Computed values

Formula, Space group, Theory, Remark, Result
rutile (titanium dioxide), -, GGA-PBEsol, -, unit cell volume (Z = 2) 61.98 Å³
hexagonal RbYS2, "P63/mmc, hexagonal", HSE06 hybrid DFT, -, unit cell volume 218.3 Å³; number of formula units Z 2
tetragonal Mn2PtZn, "P4/mmm, tetragonal", SevenNet-l3i5 (machine-learned potential), -, unit cell volume (4 atoms) 57.74 Å³
monoclinic LiSr2Mg2ScN4, "P21/m, monoclinic", r2SCAN meta-GGA, -, unit cell volume 290.2 Å³; number of atoms in the cell 20; volume per atom 14.51 Å³
orthorhombic CsSrI3 (cesium strontium iodide), "Cmcm, orthorhombic", r2SCAN meta-GGA, -, unit cell volume 970.8 Å³; number of formula units Z 4
cubic CaB6 (calcium hexaboride), "Pm-3m, cubic", r2SCAN meta-GGA, -, unit cell volume 70.77 Å³; number of atoms in the cell 7
orthorhombic PdAu2Ga3, "Pmc21, orthorhombic", r2SCAN meta-GGA, -, unit cell volume 201.1 Å³; number of atoms in the cell 12
Ag3CuSb3Se8, R-3m, r2SCAN meta-GGA, -, "unit cell volume (hexagonal axes, Z = 3) 1063 Å³"
cubic CsGaH4, "F-43m, cubic", DFT-LDA, -, unit cell volume 421.4 Å³; number of atoms in the cell 24
hexagonal CdC6, "P6/mmm, hexagonal", GGA-PBE, doubtful, unit cell volume (7 atoms) 132.0 Å³
tetragonal TiIrCuAl6, "P4mm, tetragonal", GGA-PBEsol, -, unit cell volume 155.1 Å³; number of formula units Z 1
β-gallium selenide, -, HSE06+D3, -, unit cell volume 189.5 Å³; number of atoms in the cell 8
rhombohedral In7P4As2Sb, "R3m, rhombohedral", PET-OMat-S (machine-learned potential), -, "unit cell volume (hexagonal axes, 42 atoms) 1204 Å³"
cubic SnZn3Te4, "P-43m, cubic", PET-OMat-S (machine-learned potential), -, unit cell volume (8 atoms) 269.7 Å³; volume per atom 33.71 Å³
cubic Al3GaN4, "P-43m, cubic", DFT-LDA, -, unit cell volume 83.05 Å³; number of atoms in the cell 8; volume per atom 10.38 Å³
Hf2AgZn2, P4/mbm, r2SCAN+rVV10, -, unit cell volume (10 atoms) 175.3 Å³
C54 titanium disilicide, -, optB88-vdW, -, unit cell volume (24 atoms) 344.6 Å³
tetragonal Zr4PdAu, "P4/mmm, tetragonal", r2SCAN meta-GGA, -, unit cell volume 123.5 Å³; number of formula units Z 1; volume per atom 20.58 Å³
trigonal Ti2HfCN2, "P3m1, trigonal", DFT-LDA, -, unit cell volume (Z = 1) 60.32 Å³
Ti2WMoSi4, Pmm2, vdW-DF-C09, -, unit cell volume (8 atoms) 116.6 Å³
tetragonal Nb3Os, "P4/mmm, tetragonal", r2SCAN meta-GGA, -, unit cell volume (4 atoms) 67.05 Å³
orthorhombic RbNaHg2Cl6, "Pmn21, orthorhombic", r2SCAN+rVV10, -, unit cell volume 509.6 Å³; number of formula units Z 2
tetragonal NiOs2O6, "P42/mnm, tetragonal", r2SCAN meta-GGA, -, unit cell volume 188.1 Å³; number of atoms in the cell 18
orthorhombic Ti2Ge, "Fmmm, orthorhombic", HSE06 hybrid DFT, -, unit cell volume 384.5 Å³; number of formula units Z 8; volume per atom 16.02 Å³
monoclinic As6S2Te7, "C2/m, monoclinic", MACE-MPA-0+D3(BJ) (machine-learned potential), -, unit cell volume 767.9 Å³; number of formula units Z 2
WHf3O8, Cmmm, GGA-PBEsol, -, unit cell volume 290.4 Å³; number of formula units Z 2
monoclinic CsIn5S8, "C2/m, monoclinic", MACE-MPA-0 (machine-learned potential), -, unit cell volume (28 atoms) 701.3 Å³; volume per atom 25.05 Å³
GdPrIr2Si2, P21/c, PBE+U, -, unit cell volume (24 atoms) 482.9 Å³
tetragonal Ti2Ir2Co2MgGa, "P-4m2, tetragonal", r2SCAN+rVV10, -, unit cell volume 108.8 Å³; number of atoms in the cell 8
LaMgPt, Pnma, r2SCAN meta-GGA, -, unit cell volume (Z = 4) 280.7 Å³
orthorhombic TaNbN2, "Pmma, orthorhombic", GGA-PBE, -, unit cell volume (8 atoms) 85.75 Å³
CsAlC2O6, R-3, GGA-PBEsol, -, "unit cell volume (hexagonal axes, Z = 3) 390.2 Å³"